Cd$_{4}$S$_{3}$Se (space group No. 139) by LAK -> conventional cell volume 354.6 Å³, number of atoms in the cell 16, volume per atom 22.16 Å³
hexagonal diamond Si (space group No. 194) by DFT (PBEsol) -> volume of the conventional unit cell (4 atoms) 80.20 Å³
WGeSi (space group C2/m) by r2SCAN meta-GGA -> unit cell volume 341.9 Å³, number of atoms in the cell 24
ScGa$_{2}$AlO$_{6}$ (space group No. 8) by MACE-MPA-0 (machine-learned potential) -> cell volume V 214.2 Å³, number of atoms in the cell 20